DFT results

CuCoBrCl3 [P1] by r2SCAN+U+rVV10 shifted to the HSE06 gap -> refractive index n (λ → ∞) 1.92, ion-clamped dielectric constant 3.68, refractive index at a wavelength of 589 nm 2.14, static electronic birefringence 0.177, 589 nm birefringence 0.248, direct absorption onset at α = 1 μm⁻¹ 2.23 eV
C24H30Cl2N2O6 [P-1] by r2SCAN+rVV10 shifted to the HSE06 gap -> refractive index n (λ → ∞) 1.70, ion-clamped dielectric constant 2.89, refractive index at a wavelength of 589 nm 1.74, static electronic birefringence 0.308, 589 nm birefringence 0.349, Abbe number 26
AgH₃F₆ [P-1] by r2SCAN+rVV10 shifted to the HSE06 gap -> refractive index n (λ → ∞) 1.78, ion-clamped dielectric constant 3.16, refractive index at a wavelength of 589 nm 1.97, static electronic birefringence 0.398, 589 nm birefringence 0.646, direct absorption onset at α = 1 μm⁻¹ 2.32 eV
GaAsO4 [I41md] by r2SCAN shifted to the HSE06 gap -> refractive index n (λ → ∞) 1.99, ion-clamped dielectric constant 3.98, refractive index at a wavelength of 589 nm 2.04, static electronic birefringence 0.058, 589 nm birefringence 0.041, direct absorption onset at α = 1 μm⁻¹ 2.98 eV
Cu₂CsIBrCl [P2₁/m] by r2SCAN+rVV10 shifted to the HSE06 gap -> refractive index n (λ → ∞) 1.96, ion-clamped dielectric constant 3.84, refractive index at a wavelength of 589 nm 2.02, static electronic birefringence 0.055, 589 nm birefringence 0.068, Abbe number 23
Bi₂TlO₄Cl [P4/mmm] by r2SCAN shifted to the HSE06 gap -> refractive index n (λ → ∞) 2.30, ion-clamped dielectric constant 5.29, refractive index at a wavelength of 589 nm 2.40, static electronic birefringence 0.093, 589 nm birefringence 0.090, direct absorption onset at α = 1 μm⁻¹ 3.00 eV
Bi₃SBr₇ [P3m1] by r2SCAN+rVV10 shifted to the HSE06 gap -> refractive index n (λ → ∞) 2.41, ion-clamped dielectric constant 5.79, refractive index at a wavelength of 589 nm 2.58, static electronic birefringence 0.092, 589 nm birefringence 0.117, Abbe number 10
RbMgAsO4·6H2O [Pmn21] by r2SCAN+rVV10 shifted to the HSE06 gap -> refractive index n (λ → ∞) 1.52, ion-clamped dielectric constant 2.32, refractive index at a wavelength of 589 nm 1.53, static electronic birefringence 0.004, 589 nm birefringence 0.005, Abbe number 69
AcYRb₂Se₄ [P2/m] by r2SCAN+rVV10 shifted to the HSE06 gap -> refractive index n (λ → ∞) 2.20, ion-clamped dielectric constant 4.86, refractive index at a wavelength of 589 nm 2.33, static electronic birefringence 0.102, 589 nm birefringence 0.140, Abbe number 12
PtPbCl₆ [R-3m] by r2SCAN+rVV10 shifted to the HSE06 gap -> refractive index n (λ → ∞) 2.21, ion-clamped dielectric constant 4.90, refractive index at a wavelength of 589 nm 2.36, static electronic birefringence 0.205, 589 nm birefringence 0.233, direct absorption onset at α = 1 μm⁻¹ 2.79 eV
TiNiLa₂O₆ [R-3] by r2SCAN+U shifted to the HSE06 gap -> refractive index n (λ → ∞) 2.20, ion-clamped dielectric constant 4.83, refractive index at a wavelength of 589 nm 2.26, static electronic birefringence 0.059, 589 nm birefringence 0.062, Abbe number 29
Mn₂TiV₃P₆O₂₄ [P1] by r2SCAN+U shifted to the HSE06 gap -> refractive index n (λ → ∞) 1.83, ion-clamped dielectric constant 3.36, refractive index at a wavelength of 589 nm 1.81, static electronic birefringence 0.058, 589 nm birefringence 0.134, direct absorption onset at α = 1 μm⁻¹ 1.80 eV
La3Sc5O12 [Ia-3d] by r2SCAN shifted to the HSE06 gap -> refractive index n (λ → ∞) 1.96, ion-clamped dielectric constant 3.85, refractive index at a wavelength of 589 nm 2.00, Abbe number 40, direct absorption onset at α = 1 μm⁻¹ 6.08 eV, theoretical absorption onset energy minus bandgap 0.87 eV
CaV₂P₃O₁₂ [C2] by r2SCAN+U shifted to the HSE06 gap -> refractive index n (λ → ∞) 1.90, ion-clamped dielectric constant 3.61, refractive index at a wavelength of 589 nm 1.50, static electronic birefringence 0.050, 589 nm birefringence 0.611, direct absorption onset at α = 1 μm⁻¹ 1.76 eV
RbLaGeC₄N₈ [I-4] by r2SCAN shifted to the HSE06 gap -> refractive index n (λ → ∞) 1.79, ion-clamped dielectric constant 3.21, refractive index at a wavelength of 589 nm 1.83, static electronic birefringence 0.229, 589 nm birefringence 0.251, Abbe number 31
IrRbCs₂O₄ [I-4m2] by r2SCAN shifted to the HSE06 gap -> refractive index n (λ → ∞) 2.01, ion-clamped dielectric constant 4.04, refractive index at a wavelength of 589 nm 2.12, static electronic birefringence 0.406, 589 nm birefringence 0.550, direct absorption onset at α = 1 μm⁻¹ 1.91 eV
NaFeTi3O8 [Cm] by r2SCAN+U shifted to the HSE06 gap -> refractive index n (λ → ∞) 2.20, ion-clamped dielectric constant 4.83, refractive index at a wavelength of 589 nm 2.29, static electronic birefringence 0.053, 589 nm birefringence 0.062, Abbe number 19
FeZnBiLaO₆ [Pc] by r2SCAN+U shifted to the HSE06 gap -> refractive index n (λ → ∞) 2.60, ion-clamped dielectric constant 6.76, refractive index at a wavelength of 589 nm 2.89, static electronic birefringence 0.209, 589 nm birefringence 0.721, direct absorption onset at α = 1 μm⁻¹ 1.21 eV
Fe₇O₈ [P-1] by r2SCAN+U shifted to the HSE06 gap -> refractive index n (λ → ∞) 2.32, ion-clamped dielectric constant 5.39, refractive index at a wavelength of 589 nm 2.26, static electronic birefringence 0.170, 589 nm birefringence 0.391, direct absorption onset at α = 1 μm⁻¹ 1.49 eV
InNaAs₂O₇ [C2/c] by r2SCAN shifted to the HSE06 gap -> refractive index n (λ → ∞) 1.72, ion-clamped dielectric constant 2.97, refractive index at a wavelength of 589 nm 1.75, static electronic birefringence 0.023, 589 nm birefringence 0.023, Abbe number 45
Cs2Ca2BiAs [P4mm] by r2SCAN shifted to the HSE06 gap + SOC -> refractive index n (λ → ∞) 2.55, ion-clamped dielectric constant 6.50, refractive index at a wavelength of 589 nm 3.21, static electronic birefringence 0.026, 589 nm birefringence 0.398, direct absorption onset at α = 1 μm⁻¹ 1.65 eV
Au₂BaGeSeS₃ [P1] by r2SCAN+rVV10 shifted to the HSE06 gap -> refractive index n (λ → ∞) 2.59, ion-clamped dielectric constant 6.69, refractive index at a wavelength of 589 nm 2.81, static electronic birefringence 0.167, 589 nm birefringence 0.199, direct absorption onset at α = 1 μm⁻¹ 2.61 eV
Na4Sc3PuS8 [R-3m] by r2SCAN shifted to the HSE06 gap -> refractive index n (λ → ∞) 2.34, ion-clamped dielectric constant 5.47, refractive index at a wavelength of 589 nm 2.67, static electronic birefringence 0.246, 589 nm birefringence 0.650, direct absorption onset at α = 1 μm⁻¹ 1.97 eV
BiLaCl₆ [C2/m] by r2SCAN+rVV10 shifted to the HSE06 gap -> refractive index n (λ → ∞) 1.94, ion-clamped dielectric constant 3.78, refractive index at a wavelength of 589 nm 2.01, static electronic birefringence 0.096, 589 nm birefringence 0.108, Abbe number 21